First-principles data

* LuScInN3 (space group I4mm): GGA-PBEsol frequency of the lowest Γ-point optical mode (negative values denote imaginary frequencies) 102.4 cm^-1, lattice thermal conductivity (κ_xx + κ_yy + κ_zz)/3 at 300 K 11.25 W/(m K), κ_ph(300 K) perpendicular to the c axis 13.44 W/(m K), phonon thermal conductivity along the c-axis at 300 K 6.878 W/(m K), lattice thermal conductivity (κ_xx + κ_yy + κ_zz)/3 at 300 K with one isotope per element 11.26 W/(m K)
* Ta2RuN3 (space group P-62m): MACE-MPA-0 (machine-learned potential) frequency of the lowest Γ-point optical mode (negative values denote imaginary frequencies) -42.87 cm^-1